crystal, symmetry, theory, remark, result
Mg3MnN3, Cmcm, DFT (r2SCAN), -, unit-cell volume 322.6 Å³; number of atoms in the cell 28
Ga3AsSeS2, "Cm, No. 8", rev-vdW-DF2, -, unit-cell volume 326.0 Å³; number of atoms in the cell 14; volume per atom 23.29 Å³
CaIr2O6, P-31m, hybrid DFT (HSE06), -, unit-cell volume (Z = 1) 116.4 Å³
TiVN (titanium vanadium nitride), "P4/nmm, No. 129", optB86b-vdW, -, unit-cell volume 65.81 Å³; number of atoms in the cell 6
Ca2TiNbO6 (calcium titanium niobium oxide), "P2_1/c, No. 14", DFT (r2SCAN), -, unit-cell volume 234.0 Å³; number of formula units Z 2; volume per atom 11.70 Å³
KBOS, Ima2, r²SCAN+rVV10, -, unit-cell volume 330.4 Å³; number of formula units Z 4
Cs2NpO4(O2), "Immm, No. 71", DFT (r2SCAN), -, unit-cell volume (Z = 2) 388.3 Å³; volume per atom 21.57 Å³
SrInGeH, P3m1, DFT (r2SCAN), -, unit-cell volume (Z = 1) 87.76 Å³
SO3, P6322, DFT (r2SCAN), -, unit-cell volume 59.53 Å³; number of formula units Z 2
intermetallic IrCo5Ni, "Cmmm, No. 65", DFT (r2SCAN), doubtful, unit-cell volume 318.0 Å³; number of atoms in the cell 28
NaNd(SeO4)2, I-4m2, DFT (r2SCAN), -, unit-cell volume (Z = 2) 337.7 Å³
TaTeCl, "P31m, No. 157", r²SCAN+rVV10, -, unit-cell volume 229.0 Å³; number of formula units Z 3